BaBi$_3$ (space group Pm$\bar{3}$m, No. 221) / r²SCAN / cell volume V (4 atoms) 136.5 Å³
Pd2Ag5Cd (space group I4/mmm) / GGA-PBE / conventional cell volume (16 atoms) 277.8 Å³
Ca$_{10}$CuAg (space group I4/mmm, No. 139) / r2SCAN+SOC / unit cell volume (Z = 2) 867.4 Å³
LuSeH (space group P$\bar{6}$m2, No. 187) / TM (remark: doubtful: the cell isn't fully relaxed) / unit cell volume (Z = 1) 46.04 Å³